Computed values

Within PBEsol, harmonic, Ir2ZnAl (P4/mmm, tetragonal) is found to have a harmonic lattice entropy at 298 K from PBEsol phonons of 122.4 J/(mol K), a lowest phonon frequency at cell-doubling q-points (PBEsol, negative if imaginary) of 75 cm^-1, an ω_max(Γ) (PBEsol, no NAC) of 369 cm^-1, a PBEsol mean phonon frequency ⟨ω⟩ of 195 cm^-1, a ZPE (PBEsol) of 36.3 meV/atom and an ω_upper/ω_lower for the first phonon band gap (PBEsol, 1 if none) of 1.15. Within PBEsol, harmonic, TbAgS2 (P-421m, tetragonal) is found to have a harmonic lattice entropy at 298 K from PBEsol phonons of 147.2 J/(mol K), a lowest phonon frequency at cell-doubling q-points (PBEsol, negative if imaginary) of 37 cm^-1, an ω_max(Γ) (PBEsol, no NAC) of 329 cm^-1, a PBEsol mean phonon frequency ⟨ω⟩ of 161 cm^-1, a ZPE (PBEsol) of 29.9 meV/atom and an ω_upper/ω_lower for the first phonon band gap (PBEsol, 1 if none) of 1.13. Within PBEsol, harmonic, BaCu2O2 (I41/amd, tetragonal) is found to have a harmonic lattice entropy at 298 K from PBEsol phonons of 163.0 J/(mol K), a lowest phonon frequency at cell-doubling q-points (PBEsol, negative if imaginary) of 38 cm^-1, an ω_max(Γ) (PBEsol, no NAC) of 610 cm^-1, a PBEsol mean phonon frequency ⟨ω⟩ of 239 cm^-1, a ZPE (PBEsol) of 44.4 meV/atom and an ω_upper/ω_lower for the first phonon band gap (PBEsol, 1 if none) of 1.67. UScB4 (P6/mmm, hexagonal) was studied in PBEsol, harmonic, where its harmonic lattice entropy at 298 K from PBEsol phonons equals 84.6 J/(mol K), its lowest phonon frequency at cell-doubling q-points (PBEsol, negative if imaginary) equals 81 cm^-1, its ω_max(Γ) (PBEsol, no NAC) equals 845 cm^-1, its PBEsol mean phonon frequency ⟨ω⟩ equals 476 cm^-1, its ZPE (PBEsol) equals 88.4 meV/atom and its ω_upper/ω_lower for the first phonon band gap (PBEsol, 1 if none) equals 1.17.